At the r2SCAN and PBEsol+U level, ZnAlCrS4 (space group Imma) shows a frequency of the most intense IR-active phonon of 341 cm^-1, a maximum IR mode intensity of 865 km/mol, a summed IR intensity ΣI_IR of 2834 km/mol and a highest LO frequency of the IR-active modes of 435 cm^-1.